DFT results

compound & symmetry & system & functional & result \\
\hline
lanthanum zirconium oxide pyrochlore & - & lanthanum on the zirconium site, in the growth that favours it most & r2SCAN with HSE06 band edges & defect formation energy at the valence band maximum (q = +2) 0.16 eV; defect formation energy at the valence band maximum (q = 0) 2.02 eV; defect formation energy at the valence band maximum (q = -1) 3.04 eV; defect formation energy at the valence band maximum (q = -2) 7.82 eV \\
TbScO3 & Pnma & at 600 K & DFT-r2SCAN & median free path ℓ of the phonons that carry heat 14 nm; median speed of heat-carrying phonons 3.1 km s⁻¹; median relaxation time of heat-carrying phonons 4.4 ps \\